DFT results

[PBE+D3(BJ)] WTaS2Se2 (Cm): cell volume = 462.9 Å³, number of atoms in the cell = 24
[hybrid DFT (HSE06)] CuF3 (R-3c): cell volume (hexagonal axes) = 274.3 Å³, number of formula units Z = 6
[DFT (r2SCAN)] GaZn2Y3 (P4/mmm): cell volume (6 atoms) = 136.0 Å³, volume per atom = 22.67 Å³
[vdW-DF-C09] ScYO4 (Cm): cell volume (Z = 2) = 139.3 Å³
[r2SCAN+rVV10] VCuFr2S4 (Fddd): cell volume (Z = 8) = 1908 Å³
[DFT (r2SCAN)] Ga4Au3RhCa2 (P-4m2): cell volume = 193.6 Å³, number of formula units Z = 1, volume per atom = 19.36 Å³
[vdW-DF-cx] Au2Lu (P6/mmm): cell volume = 60.12 Å³, number of formula units Z = 1
[PET-OMat-S (machine-learned potential)] zinc blende SnC: cell volume (8 atoms) = 131.3 Å³
[SevenNet-l3i5 (machine-learned potential)] AgGaS2O8 (C2/m): cell volume = 323.7 Å³, number of formula units Z = 2, volume per atom = 13.49 Å³
[DFT (LDA)] zinc blende HgSe: cell volume = 224.1 Å³, number of atoms in the cell = 8, volume per atom = 28.02 Å³
[DFT-PBEsol] Ga2In5Sb3As4 (R3m): cell volume (hexagonal axes) = 1229 Å³, number of atoms in the cell = 42, volume per atom = 29.25 Å³
[DFT-PBEsol] Cu5Be3S6Se2 (P3m1): cell volume (Z = 1) = 263.1 Å³